Computed values

Formula	Space group	System	Method	Remark	Result
L12-ordered Cu3Ag	-	-	r²SCAN	-	highest phonon frequency ω_max 237 cm^-1; mean vibrational frequency 147 cm^-1; Θ_D from the first moment of the phonon DOS 282 K; largest phonon band gap 0 cm^-1; zero-point energy 27.3 meV atom⁻¹; specific isochoric heat capacity c_v at T = 298 K 0.319 J g⁻¹ K⁻¹
monoclinic MoTiSiGe3	No. 5	-	AM05	-	N(E) within ~0.2 eV of E_F 0.513 states/eV per atom
tetragonal Mg2CuIn	No. 123	-	GGA-PBEsol	-	formation energy from the elements -0.08 eV/atom
tetragonal FeNb6O4	No. 123	-	GGA-PBEsol	-	largest atom-resolved magnetic moment 2.29 Bohr magnetons; magnetisation μ_0M 0.00 T; absolute DOS spin polarization at E_F 0.00 %; E(lowest non-FM order) − E(FM) -91 meV per magnetic atom
tetragonal CrAuPd6	No. 123	-	GGA-PBEsol	not the ground state	mass density 12.60 g/cm^3; nearest-neighbor distance averaged over all atoms 2.707 Å; a-axis lattice constant 5.516 Å; c 3.845 Å; avg. NN distance at the Au site (12 neighbors) 2.771 Å
monoclinic ordered ZnSnAs1.5P0.5	No. 5	-	r2SCAN+rVV10	-	bulk modulus B_0 68 GPa
ZrO2	Pca21	interstitial Mg	HSE	further charges may be stable	zero-phonon line for hole capture in charge state +1 4.76 eV; Franck–Condon shift for hole capture at charge +1 1.23 eV; ⟨ħω⟩ (h⁺ capture, initial q = +1) 59 meV; lower-bound Huang-Rhys factor for capture of a hole by the defect with charge +1 20.7; classical activation barrier to radiationless hole capture at a centre of charge +1 2.53 eV; emission maximum assuming radiative hole capture by a center of charge +1 3.53 eV
ScAlN2	P4/nmm	at 1.5 GPa	HSE	-	average volume per atom 9.9 Å3/atom
tetragonal Ta4WMn5	No. 123	-	r²SCAN	-	reflectivity at 450 nm 59 %; reflectivity at 550 nm 60 %; reflectivity at 633 nm 59 %; reflectivity at 650 nm 59 %
tetragonal CaBi2Cu2O4Te2	No. 139	-	r2SCAN+rVV10	-	ε_1 at 633 nm 2.3; ε″(633 nm) 1.7
triclinic Na3Ag2HP4O14	No. 2	-	r²SCAN	-	distance to the convex hull 12 meV atom⁻¹; crystal binding energy relative to isolated atoms 4.65 eV/atom; mass density 3.39 g/cm^3
hexagonal ordered Sc5As1.5P1.5	No. 189	-	r²SCAN	-	asymptotic Curie temperature 144 K